DFT results

Formula  Space group  Functional  abs. cross section per particle volume (small sphere in water, 400–700 nm) [μm²/μm³]  abs. cross section per particle volume (small sphere in water, 700–1350 nm) [μm²/μm³]
ordered YMg₀.₂₅Zn₀.₇₅  No. 47  r2SCAN  17  6.5
Pt2Ge3  P21/m  r2SCAN  15  4.6
Zr₃TiN  No. 221  r2SCAN  16  5.3
NbIr₆Zn₅  No. 65  r2SCAN  10  6.7
Sc3Ni7Zn2  R-3m  r2SCAN  18  3.5
Y₄Pt₃Cu  No. 25  r2SCAN  21  6.6
Ni₆GaGe  No. 225  r2SCAN  17  2.6
Ti4Sb2AsP  P-3m1  r2SCAN  12  5.6
LaSc₄S₆  No. 63  r2SCAN  12  22
Ca₂AgGe₃  No. 69  r2SCAN  11  5.4
HfCuAu₄  No. 12  r2SCAN  14  8.4
LaZn₂  No. 227  r2SCAN  15  3.5
Ba₃AgAl₄  No. 59  r2SCAN  19  5.5
Ca₂PdAuN  No. 123  r2SCAN  24  4.4
Hf₄GaAlC₂  No. 187  r2SCAN  15  6.0
Ti₆CBi  No. 166  r2SCAN  14  3.7
AgAu₂Zn  No. 65  r2SCAN  25  1.3
CaCu₂As₂  No. 139  r2SCAN  13  8.7
Zr₂Sb  No. 12  r2SCAN  15  6.1
NiRhCu₆  No. 38  r2SCAN  16  3.3
YCoRh₂C  No. 123  r2SCAN  13  4.6
rocksalt InAs  No. 225  r2SCAN  6.3  9.1
Sr₂AgAu₄Ga₃  No. 115  r2SCAN  27  4.7
SrPd₄Ga₂  No. 136  r2SCAN  20  5.3
Pd₃In₂As  No. 63  r2SCAN  20  5.3
AsTeO₅  No. 15  r2SCAN  2.1  15
CaLa2Pd4Ge3  P-4m2  r2SCAN  19  8.0
Hf2NbZn  P4/mmm  r2SCAN  14  6.1
BaCu₃Si₂  No. 12  r2SCAN  21  7.8
Mg₂Rh₃Ga₂  No. 12  r2SCAN  21  6.4
Y₂ZnGa₉  No. 123  r2SCAN  6.5  2.0
Sc₂ZrNi₂  No. 127  r2SCAN  14  5.3